crystal & symmetry & functional & remark & result \\
\hline
KNaV2O6 & C2/c & r2SCAN+U & - & volume of the conventional unit cell 594.4 Å³; number of formula units Z 4 \\
shandite-type Ni$_{3}$Sn$_{2}$S$_{2}$ & #166 & r2SCAN+rVV10 & - & volume of the conventional unit cell (hexagonal axes, 21 atoms) 336.2 Å³ \\
cubic ScSi & #221 & PBE & - & volume of the conventional unit cell 36.60 Å³; number of formula units Z 1 \\
tetragonal CaPtAs & #109 & r2SCAN & - & volume of the conventional unit cell 255.2 Å³; number of formula units Z 4 \\
CuNi3 & Pm-3m & MACE-MPA-0 (machine-learned potential) & - & volume of the conventional unit cell (4 atoms) 44.76 Å³ \\
monoclinic SnGe$_{3}$Se$_{2}$Te$_{2}$ & #6 & PBE & - & volume of the conventional unit cell 218.1 Å³; number of formula units Z 1 \\
Cu2Cr3VS8 & R-3m & SevenNet-0 (machine-learned potential) & - & volume of the conventional unit cell (hexagonal axes, 42 atoms) 719.4 Å³; volume per atom 17.13 Å³ \\
monoclinic Pd$_{2}$Te$_{2}$SeS & #6 & PBE & - & volume of the conventional unit cell 131.3 Å³; number of formula units Z 1 \\
SrB2PbS6 & R-3 & BLYP & - & volume of the conventional unit cell (hexagonal axes) 815.2 Å³; number of formula units Z 3 \\
tetragonal Mn$_{4}$FeIr$_{3}$ & #123 & r2SCAN & - & volume of the conventional unit cell 108.0 Å³; number of formula units Z 1 \\
trigonal TiV$_{2}$SiC$_{4}$ & #156 & PBEsol & - & volume of the conventional unit cell (8 atoms) 90.73 Å³ \\
monoclinic Ge$_{2}$Se$_{3}$ & #14 & optB86b-vdW & - & volume of the conventional unit cell (20 atoms) 512.0 Å³ \\
trigonal Al$_{2}$Si$_{2}$O$_{7}$ & #162 & r2SCAN & - & volume of the conventional unit cell (Z = 1) 122.8 Å³; volume per atom 11.16 Å³ \\
tetragonal Ge$_{2}$CO$_{2}$ & #119 & PET-MAD-S 1.6+D3(BJ) (machine-learned potential) & - & volume of the conventional unit cell 118.0 Å³; number of atoms in the cell 10; volume per atom 11.80 Å³ \\
tetragonal K$_{2}$PbHgS$_{4}$ & #121 & r2SCAN+rVV10 & - & volume of the conventional unit cell 408.0 Å³; number of atoms in the cell 16 \\
tetragonal Sc$_{4}$HfCd & #123 & r2SCAN+rVV10 & - & volume of the conventional unit cell (6 atoms) 139.2 Å³; volume per atom 23.21 Å³ \\
Co2Ag2AlBi & P3m1, No. 156 & SevenNet-l3i5 (machine-learned potential) & - & volume of the conventional unit cell (Z = 1) 107.6 Å³; volume per atom 17.93 Å³ \\
W3Al & Pm-3n & PBEsol & - & volume of the conventional unit cell 121.6 Å³; number of atoms in the cell 8 \\
monoclinic IrZnSn$_{4}$ & #12 & r2SCAN & - & volume of the conventional unit cell 517.2 Å³; number of formula units Z 4 \\
cubic In$_{3}$S$_{4}$ & #227 & OFR2 & - & volume of the conventional unit cell 1331 Å³; number of atoms in the cell 56 \\
orthorhombic BaSnGe$_{2}$O$_{7}$ & #74 & SevenNet-l3i5+D3(BJ) (machine-learned potential) & - & volume of the conventional unit cell (44 atoms) 525.2 Å³ \\
hexagonal TiTe & #187 & MACE-MPA-0 (machine-learned potential) & - & volume of the conventional unit cell 42.10 Å³; number of atoms in the cell 2 \\
monoclinic MgMn$_{2}$Cl$_{6}$ & #12 & r2SCAN+rVV10 & not the ground state & volume of the conventional unit cell 403.8 Å³; number of atoms in the cell 18 \\
tetragonal LaIn$_{2}$Al$_{2}$ & #139 & MACE-MPA-0 (machine-learned potential) & - & volume of the conventional unit cell 245.9 Å³; number of formula units Z 2; volume per atom 24.59 Å³ \\